Formula  Functional  Remark  Result
LaOCl/SnSe$_{2}$ bilayer  r2SCAN+rVV10 with HSE06 band edges  this method failed a lab check: barrier for holes  VBM of SnSe$_{2}$ relative to LaOCl 1.57 eV
PtTeS on ZrS2  r2SCAN+rVV10 with HSE06 band edges  this method failed a lab check: barrier for holes  VBM of ZrS$_{2}$ relative to PtTeS -0.494 eV
W$_{0.5}$Mo$_{0.5}$Te$_{2}$/MoSe$_{2}$ bilayer  r2SCAN+rVV10 with HSE06 band edges  this method failed a lab check: barrier for holes  VBM of MoSe2 relative to W0.5Mo0.5Te2 -0.631 eV